Computed values

GGA-PBEsol run on SrAs2S4 [P1] finished: ε(0) = 20.4
r²SCAN run on Y6TeO12 [R-3] finished: ε(0) = 14.0
GGA-PBEsol run on ZnAl2GeN4 [I-42m] finished: ε(0) = 9.4
r²SCAN and PBEsol+U run on SmMnSbO [P4/nmm] finished: ε(0) = 21.1
r²SCAN run on BaSc2Si3O10 [P21/m] finished: ε(0) = 10.2
r²SCAN run on ordered Ga0.5Al0.5P [C2/m] (remark: doubtful) finished: ε(0) = 11.4
r²SCAN run on Na3BaCa2P2Sb [Amm2] (remark: doubtful) finished: ε(0) = 23.7
r²SCAN run on LiAgAl2Se4 [I-42m], +5.4% shear strain between [110] and [001] finished: ε(0) = 7.7
GGA-PBEsol run on elpasolite caesium silver bismuth bromide finished: ε(0) = 15.0
r²SCAN run on Ba(BF4)2 [R-3m] finished: ε(0) = 6.4
r²SCAN and HSE06 run on Sm3MnGaS7 [P63] finished: ε(0) = 16.4
r²SCAN run on LiInMo2O8 [C2/c] finished: ε(0) = 16.1
r²SCAN+U and HSE06 run on AgMnVO4 [Pnma] finished: ε(0) = 15.4
GGA-PBEsol run on CsCdBiCl6 [P312] finished: ε(0) = 8.4
GGA-PBEsol run on 2H-YCuO2 [P63/mmc], +0.5% biaxial strain in the (0001) plane finished: ε(0) = 11.2
GGA-PBEsol run on BeO2 [Pa-3], +1% biaxial strain in the (001) plane finished: ε(0) = 15.0